{"compound": "CuBa₂AsO", "space_group": "P2₁/m", "method": "r2SCAN+rVV10", "shear modulus [GPa]": 29.8, "Young's modulus [GPa]": 76.0, "Poisson ratio": 0.28, "density [g/cm³]": 5.89, "hydrostatic bulk modulus [GPa]": 55.8, "universal anisotropy index": 0.23}
{"compound": "Mg2Pt4Cu2B", "space_group": "I4/mmm", "method": "DFT (r2SCAN)", "shear modulus [GPa]": 50.0, "Young's modulus [GPa]": 137, "Poisson ratio": 0.37, "density [g/cm³]": 12.8, "hydrostatic bulk modulus [GPa]": 172, "universal anisotropy index": 1.4}
{"compound": "Bi₉La₂Ca", "space_group": "P4/mmm", "method": "r2SCAN+rVV10", "shear modulus [GPa]": 14.0, "Young's modulus [GPa]": 38.7, "Poisson ratio": 0.39, "density [g/cm³]": 9.94, "hydrostatic bulk modulus [GPa]": 56.1, "universal anisotropy index": 1.6}
{"compound": "Ta₃HfLaO₁₁", "space_group": "C2", "method": "DFT (r2SCAN)", "shear modulus [GPa]": 66.9, "Young's modulus [GPa]": 178, "Poisson ratio": 0.33, "density [g/cm³]": 8.08, "hydrostatic bulk modulus [GPa]": 176, "universal anisotropy index": 1.1}
{"compound": "InZnAsSe", "space_group": "Pmn2₁", "method": "DFT (r2SCAN)", "shear modulus [GPa]": 29, "Young's modulus [GPa]": 74}
{"compound": "NbZrSr₂O₆", "space_group": "P4/mmm", "method": "DFT (r2SCAN)", "shear modulus [GPa]": 90.7, "Young's modulus [GPa]": 232, "Poisson ratio": 0.28, "density [g/cm³]": 5.50, "hydrostatic bulk modulus [GPa]": 175, "universal anisotropy index": 0.49}
{"compound": "AlNb₃Ta₂", "space_group": "Cmmm", "method": "DFT (r2SCAN)", "shear modulus [GPa]": 50.0, "Young's modulus [GPa]": 137, "Poisson ratio": 0.37, "density [g/cm³]": 10.5, "hydrostatic bulk modulus [GPa]": 176, "universal anisotropy index": 0.82}
{"compound": "PtBaSeO₆", "space_group": "P312", "method": "DFT (r2SCAN)", "shear modulus [GPa]": 44.7, "Young's modulus [GPa]": 118, "Poisson ratio": 0.32, "density [g/cm³]": 6.48, "hydrostatic bulk modulus [GPa]": 107, "universal anisotropy index": 1.0}
{"compound": "GaLa₂N₃", "space_group": "C2/c", "method": "DFT (r2SCAN)", "shear modulus [GPa]": 64, "Young's modulus [GPa]": 166}
{"compound": "Pt₂NiCo", "space_group": "P4/mmm", "method": "DFT (r2SCAN)", "shear modulus [GPa]": 105, "Young's modulus [GPa]": 272}
{"compound": "Sc8CoNi2", "space_group": "C2/m", "method": "r2SCAN+rVV10", "shear modulus [GPa]": 33, "Young's modulus [GPa]": 87}
{"compound": "Ga₃PtV₁₂", "space_group": "Pmmm", "method": "DFT (r2SCAN)", "shear modulus [GPa]": 76.2, "Young's modulus [GPa]": 198, "Poisson ratio": 0.30, "density [g/cm³]": 7.72, "hydrostatic bulk modulus [GPa]": 164, "universal anisotropy index": 0.31}